First-principles data

Formula & Space group & Case & Method & Longitudinal elastic constant cl (input to AMSET) [GPa] \\
\hline
TlCuHfS3 & Cmcm & temperature: 900, carriers: electrons, doping: 19 & r²SCAN & 87 \\
β-beryllium nitride & - & temperature: 300, bands: hse06, carriers: electrons, doping: 19 & strained cells' stresses (r2SCAN+rVV10) & 478 \\
ordered In0.75Al0.25P & P-43m & - & strained cells' stresses (r2SCAN+rVV10) & 125 \\
Sr3Ga2P4 & C2/c & - & strained cells' stresses (r2SCAN+U) & 96 \\